Computed values

Compound	Symmetry	System	Functional	Result
NbV₃Se₈	P-6m2	-	r2SCAN+rVV10	formation energy -0.88 eV/atom
AgNb₂O₆	P2₁/c	-	DFT-r2SCAN	mean spins with what they induce (Ag) 0.79 μB
ordered SrAg₃Ga₀.₅Al₀.₅	C2/m	-	DFT-r2SCAN	resistivity times mean free path along worst axis 27.0 ×10⁻¹⁶ Ω m²
CaCuAs	P6₃/mmc	Ca-on-Cu antisite defect, in the growth environment that most promotes this defect	r2SCAN with HSE06 band edges	formation energy with Fermi level in mid gap 2.65 eV